Simulation summary

According to r²SCAN, Al6PtY2 (space group P-3m1) has a mean Bader basin volume (Y) of 16.3 Å³, a mean Bader basin volume (Pt) of 33.6 Å³ and a mean Bader basin volume (Al) of 17.3 Å³.
According to HSE06 + spin-orbit coupling, the Ge/Ge0.3125Si0.6875 heterojunction on a (001) Si substrate has an electron barrier from the first layer into the second of -0.291 eV, a hole barrier from the first layer into the second of 0.731 eV, a theoretical first layer's gap of 0.455 eV and a theoretical second layer's gap of 0.896 eV.
At the HSE06 level, InLuO3 (space group Ibca) shows a theoretical least direct gap of 3.60 eV and a theoretical band gap with spin-orbit coupling of 3.59 eV.
According to r2SCAN with HSE06 band edges, Tb on Sr's site in Sr2GeO4 (space group Fddd) (in the growth that favours it most) has a formation energy with Fermi level in mid gap of -0.37 eV.
At the r2SCAN+U level, VRb2OF4 (space group Pna21) shows a volume of 16.4 Å³/atom.
According to LDA, antiperovskite SnSr3O (space group Pm-3m) has a formation energy of -1.71 eV/atom.
At the rev-vdW-DF2 level, RuSrGe3 (space group I4mm) (remark: doubtful: it includes the strain energy of another functional's geometry) shows a formation energy of -0.40 eV/atom.
According to r²SCAN, ZnSmPO (space group R-3m) (remark: 4f moments left out) has a magnetic moment of 0.00 μB/atom.
According to r2SCAN+rVV10 and r2SCAN, AsTeSe2 (space group P1) has a strongest Raman line of 176 cm-1, a strongest Raman line percent of area of 17, a strongest Raman line efficiency of 8200 ×10⁻⁹ per cm per sr, a total Raman efficiency of 48000 ×10⁻⁹ per cm per sr and a mean electronic permittivity of 8.11.
According to r²SCAN, Sc4LiGe4 (space group Pnma) has a shear modulus of 55 GPa and a Young's modulus of 134 GPa.
According to r2SCAN+rVV10, HgLa5Te4 (space group I4/m) has a plasma frequency of 2.11 eV, a rms Fermi velocity of 3.44 ×10⁵ m/s, a resistivity times mean free path of 40.9 ×10⁻¹⁶ Ω m², a lowest plasma frequency of 2.08 eV, a highest plasma frequency of 2.13 eV and a resistivity times mean free path along best axis of 39.9 ×10⁻¹⁶ Ω m².
According to r²SCAN, CaYMg2Au4 (space group P4/mmm) has a width of hyperbolic range of 0.00 eV and a mean interband ε2 from 800 to 2500 nm of 29.